DFT results

Ba3SrMg2Si4O14 [Cm, no. 8]; r2SCAN+rVV10; electron density-of-states effective mass 0.47 m_0; density of states effective mass of holes mdh 10.40 m_0; minimum interband spacing to the next-higher band over near-edge electron states 1.00 eV; electron effective mass in the lightest direction 0.46 m_0; largest principal value of the conduction-band effective mass tensor 0.53 m_0; energy separation between the CBM and the opposite-spin conduction band edge 0.00 eV
Cs16Ag8LaSc7Br48 [Fm-3m]; r2SCAN, without spin-orbit coupling, at 300 K; electron density-of-states effective mass 12.05 m_0; density of states effective mass of holes mdh 2.49 m_0